Sc₃SnSe₂ in No. 71 | r²SCAN | DOS at the Fermi level: 0.37 per eV per atom
LiIr in No. 187 | r²SCAN | DOS at the Fermi level: 0.54 per eV per atom
Mg4Sn2Bi in P21/m | r²SCAN | DOS at the Fermi level: 0.41 per eV per atom
HfTiRh in No. 123 | r²SCAN | DOS at the Fermi level: 0.59 per eV per atom
La₁₄Co₃Au₆ in No. 156 | r²SCAN | DOS at the Fermi level: 1.02 per eV per atom
HfRhIn in No. 189 | r²SCAN | DOS at the Fermi level: 0.46 per eV per atom
Y₅RhPd₂ in No. 55 | r²SCAN | DOS at the Fermi level: 0.76 per eV per atom
Nb₂Rh₃In₂ in No. 166 | r²SCAN | DOS at the Fermi level: 0.32 per eV per atom